Task: estimate the vdW-DF-cx result for 1T-germanium disulfide.
Answer: magnetization M 0.0 Bohr magnetons per atom

Q: What does SevenNet-l3i5 (machine-learned potential) give for Pb4SnS3Se2 (Imm2, no. 44) ((100) biaxial strain, ε = -1%)?
A: The lowest optical phonon frequency at Γ (imaginary shown as negative) is -109.6 1/cm.

Task: estimate the r2SCAN+U and HSE06 result for CaLaMnCrO6 (Pc, no. 7).
Answer: elastic stiffness C44 108 GPa, elastic stiffness C55 106 GPa, elastic stiffness C66 108 GPa, elastic stiffness C15 -0.9 GPa, elastic stiffness C25 1.6 GPa and elastic stiffness C35 -2.5 GPa

Q: What does HSE03 give for Zr3FeRh2 (P4/mmm, no. 123)?
A: The computed VBM–CBM gap is 0.0 eV.

Q: What does LAK give for gamma-TiAl (P4/mmm)?
A: The electronic DOS in a window of about ±0.2 eV centered on the Fermi energy is 0.763 states/eV per atom and the avg. Fermi velocity v_F is 4.212 10⁵ m/s.

Q: What does r²SCAN give for Li4Ge4AsP3 (R3m, no. 160)?
A: The formation energy per atom is -0.4 eV/atom.

Q: What does r²SCAN give for Hf2SnP (P63/mmc, no. 194)?
A: The distance between the nearest hafnium and phosphorus atoms is 2.54 angstrom and the distance between the nearest hafnium and tin atoms is 3.00 angstrom.

Task: estimate the r²SCAN result for Co2VAl (Fm-3m).
Answer: cobalt 3d density of states at the Fermi energy per eV per cobalt atom 0.19, vanadium 3d density of states at the Fermi energy per eV per vanadium atom 0.58 and aluminum 3p density of states at the Fermi energy per eV per aluminum atom 0.10